DFT results

At the hybrid HSE06, quasi-harmonic to first order, at constant pressure, with the electrons' part, if any level, PrEu2TaO6 in No. 14 shows an isobaric molar heat capacity at 300 K using the HSE06 hybrid functional of 210 J/(mol K).